* K (elemental potassium) (Cmcm): r2SCAN imaginary part of the interband dielectric function at 3 eV 0.05, imaginary part of the interband dielectric function at 5 eV 0.04
* Y5Ag2Si2 (Cmce): r2SCAN principal component of the electric field gradient at the silver site -8.18 ×10²¹ V/m², (Vxx − Vyy)/Vzz at the Ag site 0.16, principal component of the electric field gradient at the silicon site 2.58 ×10²¹ V/m², (Vxx − Vyy)/Vzz at the Si site 0.49
* Rh2Al9 (P2_1/c): r2SCAN Fermi-level DOS projected onto Rh 4d orbitals (per eV per Rh atom) 0.14, Fermi-level DOS projected onto Al 3p orbitals (per eV per Al atom) 0.16
* Co(0001) on Sr-ended SrHfO3(101) (orthorhombic perovskite structure): r2SCAN+rVV10 with HSE06 band edges n-type Schottky barrier height 2.20 eV
* In4GaPSb4 (R3m): LAK theoretical E_gap 0.00 eV
* LaZnInSe3 (Cmcm): r2SCAN+rVV10 a-axis hole effective mass 0.50 mₑ, hole effective mass along the b axis 0.71 mₑ, c-axis hole mass mh,c 0.82 mₑ
* Sr2Ni3 (Cmce): r2SCAN Fermi-level DOS projected onto Sr 4d orbitals (per eV per Sr atom) 0.21, Fermi-level DOS projected onto Ni 3d orbitals (per eV per Ni atom) 0.57
* C4H8N3O3P (P2_1): r2SCAN+rVV10 c-axis hole mass mh,c 2.1 mₑ, effective mass of holes normal to the (100) plane 3.9 mₑ, hole effective mass along the b axis 42 mₑ
* ZrWO4 (I4_1/amd), calculated at 300 K: r2SCAN+U lattice thermal conductivity κL 14 W/(m·K), isotopically pure lattice thermal conductivity 15 W/(m·K), lattice thermal conductivity κL for 100 nm grains 10 W/(m·K), lattice thermal diffusivity (D_lat) 5.0 mm²/s, heat capacity at constant volume (Cv) 2.92 MJ/(m³ K), specific-heat-weighted anharmonic phonon linewidth in percent of frequency 2.4
* K3VO3S (P2_1/m), F_O, reduced coordinates (0.69, 0.25, 0.52), position 2e: HSE06 (1+/0) thermodynamic transition level above the valence band edge 1.90 eV, (1+/0) thermodynamic transition level below the conduction band edge 2.44 eV
* CaScZrIr2 (I-4m2): r2SCAN unscreened plasma energy of the conduction electrons 3.75 eV, minimum unscreened plasma energy over polarizations 3.03 eV, energy of the lowest plasmon mode 10.81 eV, solar absorptance of an opaque sample 50 %, daylight transmission at 10 nm thickness 27 %, hyperbolic bandwidth 0.00 eV
* Ba2Al3Si (P-6m2): PBEsol (remark: without LO-TO splitting) highest Γ-point phonon frequency 363 1/cm